First-principles data

Compound; Space group; System; Method; Remark; Result
GaSe₂; P1, No. 1; Ga vacancy, 1a site at x = 0, y = 0, z = 0, growth conditions giving the lowest defect formation energy; r2SCAN+rVV10 with HSE06 band edges; further charges may be stable; "ΔE_f(q = +1) with the Fermi energy at the VBM 1.44 eV; ΔE_f(q = 0) with the Fermi energy at the VBM 0.89 eV; ΔE_f(q = -1) with the Fermi energy at the VBM 1.36 eV; ΔE_f(q = -2) with the Fermi energy at the VBM 1.91 eV; ΔE_f(q = -3) with the Fermi energy at the VBM 3.03 eV"
Cs₃Al₂Sb₃; P2₁/m, No. 11; Gd incorporated on the Cs sublattice, 2e (0.96, 0.25, 0.6), under optimal growth conditions for forming this defect; r2SCAN+rVV10 with HSE06 band edges; -; "ΔE_f(q = +1) with the Fermi energy at the VBM 1.02 eV; ΔE_f(q = 0) with the Fermi energy at the VBM 1.81 eV"
La₄Bi₂O₉; P1, No. 1; Bi self-interstitial, at the defect's most favorable μ limit; r2SCAN with HSE06 band edges; further charges may be stable; "ΔE_f(q = +3) with the Fermi energy at the VBM -3.52 eV; ΔE_f(q = +2) with the Fermi energy at the VBM -2.12 eV; ΔE_f(q = +1) with the Fermi energy at the VBM -0.81 eV; ΔE_f(q = 0) with the Fermi energy at the VBM 1.76 eV; ΔE_f(q = -1) with the Fermi energy at the VBM 3.67 eV"
wurtz-stannite Cu₂HgSiSe₄; -; Cu vacancy, at the defect's most favorable μ limit; r2SCAN with HSE06 band edges; -; "ΔE_f(q = 0) with the Fermi energy at the VBM 0.61 eV; ΔE_f(q = -1) with the Fermi energy at the VBM 0.65 eV"
BiSiSe3; R-3; N on Se's site, in the growth that favours it most; r2SCAN+rVV10 with HSE06 band edges; -; "ΔE_f(q = 0) with the Fermi energy at the VBM 3.38 eV; ΔE_f(q = -1) with the Fermi energy at the VBM 3.40 eV"
CaFe2O4-type SrIn₂O₄; -; Li incorporated on the Sr sublattice, at the defect's most favorable μ limit; r2SCAN with HSE06 band edges; -; "ΔE_f(q = +1) with the Fermi energy at the VBM 0.73 eV; ΔE_f(q = -1) with the Fermi energy at the VBM 2.64 eV"
V₂O₅; Cc, No. 9; interstitial Li, at the defect's most favorable μ limit; r2SCAN with HSE06 band edges; further charges may be stable; "ΔE_f(q = +1) with the Fermi energy at the VBM -2.42 eV; ΔE_f(q = 0) with the Fermi energy at the VBM 0.20 eV"
Ge₂SiS₄; P2₁/c, No. 14; S-on-Ge antisite defect, 4e (0.03, 0.17, 0.28), under optimal growth conditions for forming this defect; r2SCAN+rVV10 with HSE06 band edges; -; "ΔE_f(q = +2) with the Fermi energy at the VBM 1.13 eV; ΔE_f(q = +1) with the Fermi energy at the VBM 1.67 eV; ΔE_f(q = 0) with the Fermi energy at the VBM 1.94 eV; ΔE_f(q = -1) with the Fermi energy at the VBM 3.51 eV; ΔE_f(q = -2) with the Fermi energy at the VBM 4.77 eV"